With r2SCAN, we obtain for monoclinic CsYSiO₄ in P2₁/m a cesium 5p occupation number per atom of 5.9, a DOS-weighted average of E − E_VBM over occupied Cs 5p states of -6.49 eV, an yttrium 4d occupation number per atom of 1.1, a DOS-weighted average of E − E_VBM over occupied Y 4d states of -2.44 eV, a silicon 3p occupation number per atom of 0.9 and a DOS-weighted average of E − E_VBM over occupied Si 3p states of -3.44 eV.

Calculations on monoclinic SrCO₃ in P2₁/m with r2SCAN yield an elastic modulus c44 of 18.0 GPa, an elastic modulus c55 of 24.6 GPa, an elastic modulus c66 of 47.9 GPa, an elastic modulus c15 of 14.1 GPa, an elastic modulus c25 of 4.5 GPa and an elastic modulus c35 of 23.7 GPa.

With r²SCAN + spin-orbit coupling, we obtain for triclinic LaAlO₃ in P1̄ a valence-band spin splitting of 0.00 meV, a k-linear spin-splitting coefficient of the valence band of 0.00 eV Å, a spin splitting of the conduction band of 0.00 meV and a conduction-band spin-splitting coefficient α of 0.00 eV Å.

Calculations on orthorhombic HfSiCSn in Pmm2 with LDA (remark: doubtful: it includes the strain energy of another functional's geometry) yield an E_f of 0.6 eV atom⁻¹.

Calculations on W2CoB2 in Immm with r2SCAN yield a CIE L* of 78, a CIELAB a* (+ red, − green) of 0.00, a CIELAB b* of 3 and a chroma C* of 3.

With r2SCAN, we obtain for tetragonal FeIr₄Al₃ in P4/mmm a saturation magnetisation μ_0M_s of 0.50 T and a spin polarization ratio at the Fermi level of -55 %.

With r2SCAN, we obtain for orthorhombic Zr₂RhB₆ in Pbam an interband imaginary permittivity ε″ at 3 eV of 16 and an interband imaginary permittivity ε″ at 5 eV of 9.2.

Calculations on cubic Hf₂FeCu in Fm3̄m with PET-OMat-S (machine-learned potential) (remark: without LO-TO splitting) yield a highest Γ-point phonon frequency of 164 cm⁻¹.